With r2SCAN+rVV10, we obtain for the tantalum hemicarbide (01−12)–yttrium(0001) interface an interfacial work of separation of 3.25 J m⁻², a work of adhesion (capped at twice the metal surface energy) of 2.42 J m⁻², a wetting angle of 0 ° and an interface spacing of 2.00 angstrom. With r2SCAN+rVV10, we obtain for a tungsten disulfide (0001)/cadmium diphosphide (100) junction an interfacial work of separation of 0.35 J m⁻², a shortest interatomic distance across the interface of 2.89 angstrom and an interfacial dipole of -0.09 eV. Calculations on the bismuth oxychloride (001)–platinum(001) interface with r2SCAN+rVV10 (remark: this method failed a lab check: a work of adhesion's change between two substrates) yield an interfacial work of separation of 0.55 J m⁻², a work of adhesion (capped at twice the metal surface energy) of 0.55 J m⁻² and a wetting angle of 141 °. With r2SCAN+rVV10, we obtain for a PdCoO2(01-15)/Ru2Si(100) junction an interfacial work of separation of 3.91 J m⁻², a shortest interatomic distance across the interface of 1.99 angstrom and a contact potential difference V_CPD of -0.258 eV.